- YCo3B2 (P6/mmm), no spin: DFT (r2SCAN) density 7.46 g/cm^3, E<sub>coh</sub> 5.50 eV/atom, total density of states (TDOS) at E<sub>F</sub> 0.55 per eV per atom
- SbTeI (C2/m): r2SCAN+rVV10 density 5.83 g/cm^3, ΔE vs. competing phases -27 meV atom⁻¹, E<sub>coh</sub> 2.51 eV/atom [measured: SbTeI (Pnma): density = 5.96 g/cm³ (298 K, X-ray)]
- Tl<sub>2</sub>PbF<sub>4</sub> (I4/mmm): r2SCAN+rVV10 density 8.33 g/cm^3, ΔE vs. competing phases 16 meV atom⁻¹, E<sub>coh</sub> 3.77 eV/atom
- GdAlO<sub>3</sub> perovskite (Pnma): DFT (r2SCAN) density 7.44 g/cm^3, ΔE vs. competing phases -20 meV atom⁻¹, E<sub>coh</sub> 6.81 eV/atom [measured: density = 7.4 g/cm³ (perovskite, theoretical full density)]
- TaVW2 (F-43m): DFT (r2SCAN) density 15.86 g/cm^3, E<sub>coh</sub> 7.21 eV/atom, total density of states (TDOS) at E<sub>F</sub> 0.86 per eV per atom
- LiAg<sub>3</sub>F<sub>6</sub> (R-3): DFT (r2SCAN) density 5.86 g/cm^3, ΔE vs. competing phases 78 meV atom⁻¹, E<sub>coh</sub> 3.13 eV/atom
- CNS2F5 (P-1): r2SCAN+D4 density 2.29 g/cm^3, ΔE vs. competing phases 325 meV atom⁻¹
- ScTa<sub>4</sub>N<sub>5</sub> (I4/m): DFT (r2SCAN) density 12.98 g/cm^3, ΔE vs. competing phases 237 meV atom⁻¹, E<sub>coh</sub> 7.30 eV/atom, total density of states (TDOS) at E<sub>F</sub> 0.27 per eV per atom